Calculated properties

With PET-MAD-S 1.6 (machine-learned potential), we obtain for Ba$_{2}$MoWO$_{8}$ (space group I-4, no. 82) a cell volume of 403.0 Å³, a number of atoms in the cell of 24 and a volume per atom of 16.79 Å³.
Calculations on shandite Co$_{3}$Sn$_{2}$S$_{2}$ with r²SCAN yield a cell volume (hexagonal axes, 21 atoms) of 324.0 Å³.
With r²SCAN, we obtain for Sc2TiO5 (space group Cmcm) a cell volume of 399.7 Å³ and a number of atoms in the cell of 32.
With r²SCAN+U, we obtain for Mn$_{3}$OF$_{5}$ (space group C2/m, no. 12) a cell volume of 449.6 Å³ and a number of formula units Z of 4.
With CHGNet 0.3.0 (machine-learned potential), we obtain for ZrMn$_{6}$Sn$_{6}$ (space group P6/mmm, no. 191) a cell volume of 226.4 Å³, a number of formula units Z of 1 and a volume per atom of 17.41 Å³.
Calculations on Na$_{3}$Ca$_{2}$BiO$_{6}$ (space group Fddd, no. 70) with r²SCAN yield a cell volume of 1277 Å³ and a number of formula units Z of 8.
With GGA-PBEsol, we obtain for RuCoB$_{2}$ (space group P2$_{1}$/m, no. 11) a cell volume (Z = 2) of 68.62 Å³ and a volume per atom of 8.578 Å³.
With GGA-PBE, we obtain for Na$_{2}$LiClBr$_{2}$ (space group P3m1, no. 156) a cell volume of 143.0 Å³ and a number of formula units Z of 1.
Calculations on Mg$_{2}$SiO$_{3}$(OH)$_{2}$ (space group P31m, no. 157) with r²SCAN+rVV10 yield a cell volume of 583.2 Å³ and a number of atoms in the cell of 60.
Calculations on CdHg$_{3}$ZnTe$_{5}$ (space group R3m, no. 160) with Stillinger-Weber (force field) yield a cell volume (hexagonal axes) of 977.0 Å³ and a number of formula units Z of 3.
With HSE, we obtain for Sr$_{2}$Ca$_{2}$Ru$_{4}$SiGe$_{3}$ (space group I4mm, no. 107) a cell volume of 525.6 Å³ and a number of atoms in the cell of 24.
Calculations on PdCo3Si4 (space group Pm) with GFN1-xTB (tight binding) yield a cell volume of 105.7 Å³, a number of formula units Z of 1 and a volume per atom of 13.21 Å³.
Calculations on HfMo3V2N6 (space group P3m1) with MACE-MPA-0 (machine-learned potential) yield a cell volume (Z = 1) of 120.6 Å³.
Calculations on B2 rhodium aluminide (space group Pm-3m, no. 221) with r²SCAN+SOC yield a cell volume of 26.42 Å³ and a number of atoms in the cell of 2.
With GGA-PBE, we obtain for cubic strontium fluoride (space group Fm-3m, no. 225) a cell volume of 204.6 Å³ and a number of atoms in the cell of 12.
With PET-OMat-S (machine-learned potential), we obtain for InGa$_{2}$NSb$_{2}$ (space group Cm, no. 8) a cell volume (12 atoms) of 289.5 Å³.